Calculated properties

Crystal	Space group	System	Method	Result
Hf4C2AsTe	P-6m2	-	r²SCAN	imaginary part of the dielectric constant due to interband transitions at 0.5 eV 40; imaginary part of the dielectric constant due to interband transitions at 0.75 eV 19; imaginary part of the dielectric constant due to interband transitions at 1 eV 23; imaginary part of the dielectric constant due to interband transitions at 1.25 eV 24; imaginary part of the dielectric constant due to interband transitions at 1.5 eV 23; imaginary part of the dielectric constant due to interband transitions at 2 eV 16
Tl4CdI6	P4/mnc	-	GGA-PBEsol	formation enthalpy -0.59 eV/atom
Ta2Ni3S8	Pbam	Mn on Ni's site, site 4g at 0.15 0.27 0	r²SCAN with HSE06 band edges	E(0/+) - E_VBM 0.56 eV; donor ionization energy (0/+) 0.53 eV
ordered PdIn0.5Al0.5	P21	-	r²SCAN	N_4d(E_F) of Pd in states/(eV·Pd atom) 0.16; N_5s(E_F) of In in states/(eV·In atom) 0.074; N_5p(E_F) of In in states/(eV·In atom) 0.29; N_3p(E_F) of Al in states/(eV·Al atom) 0.30
PdW2Ta3	P4/mmm	-	r²SCAN	mean net atomic charge of Ta from Bader analysis 0.87 e; mean net atomic charge of W from Bader analysis -0.71 e; mean net atomic charge of Pd from Bader analysis -1.17 e
B2PSb	P3m1	-	PET-MAD-S 1.6 (machine-learned potential)	elastic constant C44 87.37 GPa; Hill-averaged Poisson ratio 0.191; Vickers hardness (empirical model) 15.99 GPa; longitudinal wave velocity of the polycrystalline aggregate 7.525 km/s; polycrystalline shear wave velocity 4.652 km/s; Debye temperature from elastic constants 622.2 K
SnSr2S4	Ama2	F at the S position, 4b (0.25, 0.07, 0.81)	r²SCAN+rVV10 with HSE06 band edges	zero-phonon line energy E_ZPL for capture of a hole by the defect with charge -1 1.99 eV; Franck-Condon shift d_FC for capture of a hole by a center of charge -1 0.83 eV; mean phonon energy of the q → q + 1 hole-capture transition with q = -1 25 meV; lower bound on the Huang–Rhys factor S for hole capture in charge state -1 33.1; classical barrier height E_b for nonradiative h⁺ capture at q = -1 0.40 eV; peak emission energy E_em for hole capture at charge -1 (if radiative) 1.15 eV
Co(VO)2(PO4)2·4H2O	P-1	-	r²SCAN+U	C44 8.5 GPa; C55 9.8 GPa; C66 39.4 GPa; C14 0.2 GPa; C15 0.6 GPa; C16 -1.3 GPa